r2SCAN+rVV10 run on monoclinic MnVS4 [C2/m] finished: energy above hull = 29 meV/atom, cohesive energy = 4.35 eV/atom, states at Fermi level = 0.24 per eV per atom, unenhanced Sommerfeld coefficient = 3.42 mJ/(mol K²), density = 3.63 g/cm³
DFT (r2SCAN) run on monoclinic Y2Zr [C2/m] finished: energy above hull = 94 meV/atom, cohesive energy = 4.55 eV/atom, states at Fermi level = 0.85 per eV per atom, unenhanced Sommerfeld coefficient = 6.00 mJ/(mol K²), density = 5.04 g/cm³
r2SCAN+rVV10 run on a-La0.57Zr0.43O1.715 (remark: a learned potential made the glass) finished: vibrational entropy at 300 K = 2.80 k_B per atom, zero-point energy = 56.8 meV/atom
DFT (r2SCAN) run on Mg4Ni2Ga3 [C2/m] finished: energy above hull = 48 meV/atom, cohesive energy = 3.00 eV/atom, states at Fermi level = 0.30 per eV per atom, unenhanced Sommerfeld coefficient = 6.30 mJ/(mol K²), density = 4.72 g/cm³